When Cs2Ce2PaSe6 (C2/m) is calculated with r2SCAN+rVV10, the electron effective mass is 31.00 m_e.
When SiP (R3m, rhombohedral) is calculated with r2SCAN+D3(BJ), the total-energy difference E − E_R-3m is 0.41 meV per atom.
We ran r2SCAN on Sc<sub>12</sub>NbC<sub>7</sub> (R-3, rhombohedral) and found that its Sc 3d orbital occupancy per atom is 1.7, its occupied Sc 3d band center relative to the Fermi level is -1.76 eV, its Nb 4d orbital occupancy per atom is 3.8, its C 2p orbital occupancy per atom is 3.5 and its occupied C 2p band center relative to the Fermi level is -2.39 eV.
We ran r2SCAN shifted to the HSE06 gap on PtBe<sub>5</sub> (F-43m, cubic) and found that its optical absorption coefficient for vertical transitions at a wavelength of 589 nm is 36 per μm and its ideal solar cell efficiency for a 0.5 μm thick absorber with direct absorption only is 3.7 %.